{"formula": "CoGe2Ni2", "sg": "Pnma", "xc": "r2SCAN meta-GGA", "formation energy [eV per atom]": -0.20}
{"formula": "AgInS2", "sg": "R-3m", "case": "S vacancy", "xc": "HSE06 hybrid DFT", "remark": "further charges may be stable", "(2+/+) CTL above the VBM [eV]": 0.87, "(2+/+) CTL below the CBM [eV]": 0.04, "(+/0) CTL above the VBM [eV]": 0.90, "donor ionization energy (+/0) [eV]": 0.01}
{"formula": "AlVZr2", "sg": "P4/mmm", "xc": "r2SCAN meta-GGA", "magnetic moment [Bohr magnetons per atom]": 0.47}
{"formula": "Cs3Mo4O16P3", "sg": "P1", "xc": "r2SCAN+U", "valence band edge splitting ΔEv between spin channels [eV]": 0.31, "opposite-spin CBM relative to the overall CBM [eV]": 1.16}
{"formula": "perovskite strontium germanate", "xc": "r2SCAN meta-GGA", "remark": "of the electrons alone, at long wavelengths", "index of refraction": 2.07, "optical birefringence": 0.000}
{"formula": "selenium monosulfide", "sg": "P212121", "xc": "r2SCAN+rVV10", "energy above the hull (EAH) [meV/atom]": 56, "cohesive energy per atom [eV per atom]": 2.83, "mass density [g/cm^3]": 3.52, "measured": "SeS (phase not stated): density 3.29 g/cm³"}
{"formula": "Cu2MgTe4Zr", "sg": "I-42m", "xc": "DFT (PBEsol)", "CBM effective mass [m_0]": 0.44}
{"formula": "FrRb2TaTe4", "sg": "P-42c", "case": "P222 order with 33% unlike pairs", "xc": "optPBE-vdW", "remark": "doubtful: it includes the strain energy of another functional's geometry", "ΔE vs. I-42m order [meV/atom]": 4.633}
{"formula": "zinc sulfide", "case": "In diffusing interstitially, zinc-blende, +3 charge state", "xc": "RPA+ on r2SCAN's orbitals", "remark": "In r2SCAN a form with the displaced host atom further from the guest, or the host further rearranged, lies up to 0.3 eV below the lowest compact form; this method missed its lab check", "energy barrier for migration in three dimensions [eV]": 1.58}
{"formula": "AlF6Pd", "sg": "C2/m", "xc": "vdW-DF3-opt2", "DOS within ~0.2 eV of EF [states/eV per atom]": 0.713}
{"formula": "Rb3CuSi4", "sg": "Pmmn", "case": "(120) surface", "xc": "r2SCAN meta-GGA", "remark": "may be polar", "specific surface energy [J m-2]": 0.34}
{"formula": "rhombohedral Al4C3", "sg": "R-3m", "xc": "M08-HX", "calculated direct gap Eg,dir [eV]": 5.359}
{"formula": "Ru(10-10) (P63/mmc) deposited on Ni3Sn4(100) (C2/m)", "xc": "r2SCAN+rVV10", "separation work [J m-2]": 3.75, "minimum interfacial distance [Å]": 2.31, "work function of Ru minus that of Ni3Sn4 [eV]": 0.486}
{"formula": "LaSF(001) (P4/nmm) with a PbS(100) (Fm-3m) overlayer", "xc": "r2SCAN+rVV10 with HSE06 band edges", "VBO (PbS − LaSF) [eV]": 1.72}
{"formula": "Co2IrNiSe8", "sg": "P2/m", "xc": "r2SCAN meta-GGA", "V/N [Å^3/atom]": 18.3}
{"formula": "F4N2NiO2", "sg": "P21/c", "xc": "HSE06 hybrid DFT", "calculated min. direct gap [eV]": 2.75}
{"formula": "La9Al3N2", "sg": "P-3m1", "xc": "r2SCAN meta-GGA", "La-5d N(EF) per eV per La atom": 0.73, "La-4f N(EF) per eV per La atom": 0.082, "Al-3p N(EF) per eV per Al atom": 0.20, "N-2p N(EF) per eV per N atom": 0.047}
{"formula": "LaOI", "sg": "P4/nmm", "case": "at 600 K", "xc": "r2SCAN+rVV10", "upper cut-off frequency enclosing 50% of the integrated spectral thermal conductivity κ(ω) for 100 nm grains [cm-1]": 62, "upper cut-off frequency enclosing 90% of the integrated spectral thermal conductivity κ(ω) for 100 nm grains [cm-1]": 339}
{"formula": "PrN(100) (Fm-3m) with a GeAsSe(001) (Pnna) overlayer", "xc": "r2SCAN+rVV10 with HSE06 band edges", "remark": "4f levels left out", "VBO (GeAsSe − PrN) [eV]": -1.54, "CBO (GeAsSe − PrN) [eV]": 0.32}
{"formula": "CuGa3Ge2Mg3", "sg": "P-62m", "xc": "r2SCAN meta-GGA", "stiffness coefficient c11 [GPa]": 125, "stiffness coefficient c12 [GPa]": 50.3, "stiffness coefficient c13 [GPa]": 39.4, "stiffness coefficient c33 [GPa]": 140, "stiffness coefficient c44 [GPa]": 25.1}
{"formula": "In5Pb2Te2", "sg": "P4/nmm", "xc": "r2SCAN+rVV10", "calculated bandgap [eV]": 0.00}
{"formula": "AlSc2Zr", "sg": "I-4m2", "xc": "r2SCAN meta-GGA", "D(EF) [per eV per atom]": 0.57}
{"formula": "Ba4PdAu3", "sg": "Pmm2", "xc": "r2SCAN meta-GGA", "Ba-5d N(EF) per eV per Ba atom": 0.87, "Pd-4d N(EF) per eV per Pd atom": 0.097, "Au-5d N(EF) per eV per Au atom": 0.039}
{"formula": "K2Cd2OSe2", "sg": "C2/m", "xc": "DFT-LDA", "formation energy [eV per atom]": -1.07}